First-principles data

trigonal CrMgLiF₆ [P321] by PBE+U => volume of the unit cell 300.2 Å³, number of formula units Z 3, volume per atom 11.12 Å³